DFT results

Within r2SCAN+rVV10, C30H38N6O4 (P-1, no. 2) is found to have a m_e* of 17.00 m_0.
Al4Ru5Si (P4/mmm, no. 123) was studied in r²SCAN, where its Im ε_inter at ħω = 3 eV equals 11 and its Im ε_inter at ħω = 5 eV equals 6.6.
Within r²SCAN, cubic calcium hexafluorozirconate is found to have a m*_DOS (electrons) of 13 m_0, a conduction band effective density of states N_c at 300 K of 1.2e+21 per cm³, a ΔE to next CB of 0.00 eV, an effective mass (holes) of 5.6 m_0, a density of states effective mass of holes of 21 m_0 and an effective density of states in the valence band at 300 K of 2.4e+21 per cm³.
ZrHgCu2Se2Te2 (Fmm2, no. 42) (under biaxial strain of +2% in the (100) plane, other dimensions fixed) was studied in r²SCAN, where its frequency of the lowest Γ-point optical mode (negative values denote imaginary frequencies) equals 25.38 cm-1.
Within r2SCAN with HSE06 band edges, beryllium on the aluminum site in silver aluminum oxide (Pna21, no. 33) (remark: further charges may be stable) is found to have an acceptor ionization energy (0/-1) of 1.32 eV and a (0/-1) acceptor level below the conduction band of 1.06 eV.
Within r2SCAN+U, Co3Se4O10Cl2 (C2/m, no. 12) is found to have a high-frequency edge of the phonon DOS of 906 cm-1, a zone-center wavenumber ν_LO of the highest longitudinal mode of 901 cm-1, an average phonon frequency ⟨ω⟩ of 321 cm-1, a Debye temperature from the mean phonon frequency of 616 K, a maximum phonon gap of 74 cm-1 and a vibrational zero-point energy of 59.7 meV/atom.
ZrGe (Cmcm) was studied in r²SCAN, where its Im ε_inter at ħω = 0.5 eV equals 55, its Im ε_inter at ħω = 0.75 eV equals 41, its Im ε_inter at ħω = 1 eV equals 32, its Im ε_inter at ħω = 1.25 eV equals 27, its Im ε_inter at ħω = 1.5 eV equals 22 and its Im ε_inter at ħω = 2 eV equals 19.
SnCuTb3S7 (P63, no. 173) was studied in r²SCAN, where its average QTAIM atomic volume of Tb equals 16.3 Å³, its average QTAIM atomic volume of Cu equals 13.5 Å³, its average QTAIM atomic volume of Sn equals 16.1 Å³ and its average QTAIM atomic volume of S equals 25.6 Å³.
Within r²SCAN, Al3LaGe3 (R-3, no. 148) is found to have a shortest Al–Ge bond length of 2.53 Å and a shortest La–Ge bond length of 3.08 Å.
Within r2SCAN+U, Pt2CoO6 (P-31m, no. 162) is found to have a root-mean-square displacement of Co along one axis at 298 K of 0.068 Å, a root-mean-square displacement of Pt along one axis at 298 K of 0.053 Å and a root-mean-square displacement of O along one axis at 298 K of 0.073 Å.
The (110) surface of BaGe (Cmcm) (ending in Ba over Ge) was studied in r²SCAN, where its WF equals 1.7 eV.
Within r2SCAN + SOC, hole carriers in In3BiS6 (P21/m, no. 11) is found to have a 300 K Seebeck coefficient when doped to 1e+18 carriers per cubic centimeter of 603 μV/K, a 300 K Seebeck coefficient when doped to 1e+19 carriers per cubic centimeter of 404 μV/K and a 300 K Seebeck coefficient when doped to 1e+20 carriers per cubic centimeter of 207 μV/K.
Within r²SCAN, lanthanum indate (P63cm, no. 185) is found to have an average second-order on-site IFC of La atoms of 205 N/m, an average second-order on-site IFC of In atoms of 254 N/m and an average second-order on-site IFC of O atoms of 147 N/m.
Within r²SCAN, LaCO (C2/m, no. 12) is found to have a phonon free energy F_ph(50 K) of 63 meV/atom, a phonon free energy F_ph(100 K) of 61 meV/atom, a phonon free energy F_ph(200 K) of 48 meV/atom, a phonon free energy F_ph(298 K) of 27 meV/atom, a phonon free energy F_ph(600 K) of -75 meV/atom and a phonon free energy F_ph(1000 K) of -267 meV/atom.
CrZn7Li12Si4O24 (Pm, no. 6) was studied in r²SCAN, where its V/N equals 10 A^3/atom.
Within Slack's formula on r2SCAN+U's elastic constants, Ba3Ni2O6 (R-3c) is found to have a κ_L (Slack, 300 K) of 3.1 W/(m K).